compound  space group  functional  remark  unit cell volume (Z = 2) [Å³]
CsTlCu<sub>2</sub>Cl<sub>4</sub>  I222, #23  HSE06 hybrid DFT  doubtful: it relaxed to a cell whose proportions differ from the given one's by over 8%  534.5